| compound | symmetry | theory | result |
|---|---|---|---|
| Ba3Au | P3112 | r2SCAN | cell volume V (12 atoms) 653.3 Å³ |
| HfIrIn | P-62m | PET-MAD-S 1.6 (machine-learned potential) | cell volume V (Z = 3) 165.6 Å³ |
| C$_{12}$H$_{30}$IN$_6$NaO$_6$ | R$\bar{3}$ | r²SCAN+rVV10 | cell volume V (hexagonal axes) 1446 Å³; number of atoms in the cell 168 |
| Mo$_5$NbTi$_2$ | P4/mmm | PET-OMAD-S (machine-learned potential) | cell volume V 248.1 Å³; number of formula units Z 2 |
| Zn$_3$Cd$_2$S$_5$ | I$\bar{4}$m2 | r2SCAN | cell volume V 434.9 Å³; number of formula units Z 2; volume per atom 21.74 Å³ |
| Ta$_4$NbHfSi$_{12}$ | I222 | PBEsol | cell volume V (Z = 2) 523.5 Å³ |
| Gd$_2$SBr$_2$ | R$\bar{3}$m | r²SCAN+rVV10 | cell volume V (hexagonal axes, Z = 3) 400.5 Å³; volume per atom 26.70 Å³ |
| AlScCTe | R3m | PBEsol | cell volume V (hexagonal axes) 256.5 Å³; number of formula units Z 3 |